Computed values

At the vdW-DF2 level, Na₄Cd₄P₂BiSb (space group Pm, No. 6) (remark: doubtful: it includes the strain energy of another functional's geometry) shows an energy of mixing from Na2Cd2PSb and Na2Cd2PBi in the R3m structure of 0.883 meV/atom.